- ZnRbBr3 in P63/mmc, hexagonal: GGA-PBE volume of the conventional unit cell 321.8 Å³, number of atoms in the cell 10
- Au2CaO4 in I41/a, tetragonal: r2SCAN+rVV10 unit cell volume (Z = 4) 358.1 Å³, volume per atom 12.79 Å³